| compound | symmetry | theory | result |
|---|---|---|---|
| InRh₅S₈ (indium rhodium sulfide) | F-43m, #216 | r²SCAN | interband ε2 (3 eV) 10; interband ε2 (5 eV) 7.3 |
| intermetallic LiWPt₆ | P4/mmm, #123 | r²SCAN | interband ε2 (3 eV) 24; interband ε2 (5 eV) 6.9 |
| La₈Bi₃SbTe₄ | R-3m, #166 | r2SCAN+rVV10 | interband ε2 (0.5 eV) 1.8; interband ε2 (0.75 eV) 0.62; interband ε2 (1 eV) 0.36; interband ε2 (1.25 eV) 0.54; interband ε2 (1.5 eV) 1.5; interband ε2 (2 eV) 6.0 |
| intermetallic ThNiCd | Cmcm, #63 | r²SCAN | interband ε2 (0.5 eV) 52; interband ε2 (0.75 eV) 44; interband ε2 (1 eV) 44; interband ε2 (1.25 eV) 35; interband ε2 (1.5 eV) 31; interband ε2 (2 eV) 24 |
| Nb₃Sb (niobium antimonide) | Pm-3n, #223 | r²SCAN | interband ε2 (3 eV) 22; interband ε2 (5 eV) 9.0 |
| intermetallic Mg₂ZrPd₈ | C2/m, #12 | r²SCAN | interband ε2 (0.5 eV) 64; interband ε2 (0.75 eV) 44; interband ε2 (1 eV) 40; interband ε2 (1.25 eV) 35; interband ε2 (1.5 eV) 28; interband ε2 (2 eV) 23 |
| intermetallic CaAg₄In₆ | I-42m, #121 | r²SCAN | interband ε2 (0.5 eV) 96; interband ε2 (0.75 eV) 57; interband ε2 (1 eV) 59; interband ε2 (1.25 eV) 45; interband ε2 (1.5 eV) 36; interband ε2 (2 eV) 20 |
| Ag2Au6Zn | P42/mnm | r²SCAN | interband ε2 (0.5 eV) 99; interband ε2 (0.75 eV) 35; interband ε2 (1 eV) 16; interband ε2 (1.25 eV) 8.5; interband ε2 (1.5 eV) 5.3; interband ε2 (2 eV) 2.6 |